Simulation summary

| compound | space group | theory | result |
|---|---|---|---|
| TaGe | P63/mmc | SCAN | volume of the conventional unit cell 85.05 Å³; number of formula units Z 2; volume per atom 21.26 Å³ |
| La6SbBi5 | C2/m | r2SCAN meta-GGA | volume of the conventional unit cell (24 atoms) 878.7 Å³ |
| CdGaSbS | R3m | r2SCAN+rVV10 | volume of the conventional unit cell (hexagonal axes) 321.2 Å³; number of atoms in the cell 12 |
| Ga3InO6 | Cm | DFT (PBE) | volume of the conventional unit cell 238.4 Å³; number of atoms in the cell 20 |
| CdHgSe2 | R3m | r2SCAN meta-GGA | volume of the conventional unit cell (hexagonal axes) 703.2 Å³; number of atoms in the cell 24; volume per atom 29.30 Å³ |
| BaSrCa2Ni | P4/mmm | r2SCAN meta-GGA | volume of the conventional unit cell (Z = 1) 199.3 Å³ |
| Ra3Pd8 | R3m | r2SCAN meta-GGA | volume of the conventional unit cell (hexagonal axes, 33 atoms) 765.6 Å³ |
| Ta7Pt6 | R-3m | HSE06 hybrid DFT | volume of the conventional unit cell (hexagonal axes) 649.0 Å³; number of atoms in the cell 39 |
| LaYAl2O6 | P4/mmm | DFT (PBE) | volume of the conventional unit cell 106.5 Å³; number of atoms in the cell 10 |
| AgBO2 | I-42d | PET-MAD-S 1.6 (machine-learned potential) | volume of the conventional unit cell 147.6 Å³; number of formula units Z 4; volume per atom 9.225 Å³ |
| Zr6Mo | R-3 | r2SCAN meta-GGA | volume of the conventional unit cell (hexagonal axes, Z = 3) 461.0 Å³ |
| PtAgSn6 | R-3 | PET-OMat-S (machine-learned potential) | volume of the conventional unit cell (hexagonal axes, 24 atoms) 617.4 Å³; volume per atom 25.72 Å³ |
| TiW3 | C2/m | PET-OMAD-S (machine-learned potential) | volume of the conventional unit cell (Z = 4) 250.1 Å³ |
| TaNb2HfN4 | Pmm2 | optB88-vdW | volume of the conventional unit cell (8 atoms) 90.33 Å³; volume per atom 11.29 Å³ |
| Ga15RuON15 | Cm | r2SCAN meta-GGA | volume of the conventional unit cell (Z = 2) 741.8 Å³ |
| LiMg2ScSe4 | P2/m | r2SCAN meta-GGA | volume of the conventional unit cell 163.2 Å³; number of formula units Z 1; volume per atom 20.40 Å³ |